First-principles data

Formula & Symmetry & System & Functional & Remark & Result & experimental value \\
\hline
TiPtRhZn & I-4m2 & - & HISS+SOC & - & density of states within about 0.2 eV of the Fermi level 0.261 states/eV per atom; mean Fermi velocity 7.612 10⁵ m/s & - \\
Al2TeSe & R3m & on the lattice of Ga2TeSe & GW (G0W0@r²SCAN) & - & computed smallest direct gap 2.271 eV & - \\
scheelite-type CaMoO$_{4}$ & - & at a temperature of 300 K & r2SCAN meta-GGA & - & lattice thermal conductivity 3.5 W/(m K); isotopically pure lattice thermal conductivity 3.5 W/(m K); lattice thermal conductivity in 100 nm grains 2.9 W/(m K); lattice thermal diffusivity 1.5 mm²/s; isochoric heat capacity 2.40 MJ/(m³ K); heat capacity weighted anharmonic linewidth percent of frequency 2.4 & thermal conductivity = 3.97 W/(m K) (298 K) \\
RbZr2(PO4)3 & R-3c & self-trapped hole & r2SCAN meta-GGA & - & trapping energy 0.80 eV; level above valence band 2.28 eV; distortion energy 1.48 eV; hopping barrier 0.30 eV & - \\
Sr3Ni2H9 & I4/mmm & (103) surface & r2SCAN meta-GGA & - & surface energy 0.70 J/m² & - \\
LaGe/diamond(110) Schottky junction & - & - & r2SCAN meta-GGA & - & interface energy 3.68 J/m² & - \\
SiZr$_{3}$ & P4$_{2}$/n, no. 86 & at a temperature of 600 K & r2SCAN meta-GGA & - & cubic forces at classical thermal displacements percent of harmonic 19; four phonon percent of heat carrying phonons scattering 10; tunnelling percent of conductivity 10 & - \\
O$_{5}$PW & P2$_{1}$2$_{1}$2$_{1}$, no. 19 & - & r²SCAN+U & - & energy above hull 18 meV/atom; density 4.61 g/cm³ & - \\
amorphous 34.2In$_{2}$O$_{3}$–65.8SnO$_{2}$ (mol%) & - & - & r²SCAN+rVV10 & a learned potential made the glass & density 6.81 g/cm³ & - \\
BGaNiO$_{4}$ & Cmcm, no. 63 & - & r²SCAN+U & - & hole mass (along c) 1.5 m_e; hole mass (along a) 2.2 m_e; hole mass (along b) 3.5 m_e & - \\
C$_{3}$Mo$_{2}$W$_{4}$ & Cm, no. 8 & neutral carbon vacancy (site 1 of 2), 27-atom host supercell & DFT (PBEsol) & - & density of states within about 0.4 eV of the Fermi level 0.517 states/eV per atom & - \\
C$_{3}$NSc$_{8}$ & R$\bar{3}$m, no. 166 & - & r2SCAN meta-GGA & metallic, and in good metals electrons carry most of the heat & electronic thermal conductivity by Wiedemann Franz at 300 K 25 W/(m K); bulk over shear modulus 1.60; longitudinal sound speed 7.22 km/s; transverse sound speed 4.22 km/s; mean sound speed 4.68 km/s; Debye temperature 540 K; minimum lattice thermal conductivity 1.3 W/(m K) & - \\